First-principles data

| Formula | Symmetry | System | Method | Remark | Result |
|---|---|---|---|---|---|
| rhombohedral Zr$_{6}$AlO(11$\bar{2}$0) slab | R$\bar{3}$, No. 148 | slab thickness = 8.4 Å | r²SCAN+SOC | doubtful: it includes the strain energy of another functional's geometry | surface energy per unit area 2.0 J m-2 |
| perovskite HoVO$_{3}$ | - | temperature: 300 K | r²SCAN+U | - | lattice thermal conductivity (κ$_{l}$) along [100] 7.2 W/(m K); κ$_{L}$,b 6.3 W/(m K); lattice thermal conductivity along the c axis 6.4 W/(m K) |
| YTiAl | P4/nmm | - | DFT-PBEsol | - | volume 22 Å^3/atom |
| orthorhombic BaGdAgSe$_{3}$ | Cmcm, No. 63 | - | r²SCAN+rVV10 | - | mean-field critical temperature 2.8 K; Curie–Weiss θ -3.2 K |
| monoclinic DyMoO$_{4}$Cl | C2/m, No. 12 | vacancy on the chlorine sublattice (VCl) | r²SCAN with HSE06 band edges | further charges may be stable | photoluminescence linewidth at 300 K for recombination of a valence-band hole with the defect in charge state 0 0.74 eV |
| rhombohedral In$_{2}$Ga$_{2}$AsP$_{3}$ | R3m, No. 160 | at 2 gigapascals | SOGGA | - | volume 23 Å^3/atom |
| monoclinic Na$_{2}$LaSbS$_{4}$ | C2, No. 5 | - | DFT-r2SCAN | - | optical dielectric constant calculated with r2SCAN 6.32 |
| hexagonal ScPtSn | P$\bar{6}$2c, No. 190 | - | DFT-r2SCAN | - | absorption cross section per particle volume (C$_{abs}$/V) for a small sphere immersed in water, 400 to 700 nm 12 μm²/μm³; absorption cross section per particle volume (C$_{abs}$/V) for a small sphere immersed in water, 700 to 1350 nm 3.3 μm²/μm³ |
| orthorhombic Hg$_{4}$TeS$_{3}$(100) slab | Pmn2$_{1}$, No. 31 | top layer Hg$_{2}$TeS, then Hg$_{2}$S$_{2}$ and, on the other side, top layer Hg$_{2}$S$_{2}$, then Hg$_{2}$TeS | r²SCAN+rVV10 | - | average surface energy of the two slab faces 0.25 J m-2; azimuthally averaged mean surface stress (tensile > 0) 0.1 N/m |
| trigonal B$_{4}$P$_{2}$AsSb | P3m1, No. 156 | - | GFN1-xTB (tight binding) | - | volume 13 Å^3/atom |
| orthorhombic Ba$_{3}$CaSn$_{2}$ | Ibam, No. 72 | - | DFT-r2SCAN | - | energy above the ground-state hull 58 meV/atom; cohesive energy 3.19 eV/atom; mass density 4.44 g/cm3; E$_{form}$ (SOC) -0.741 eV/atom |
| L12 ScIr3 | Pm-3m | - | DFT-r2SCAN | - | formation energy per atom -0.7 eV/atom |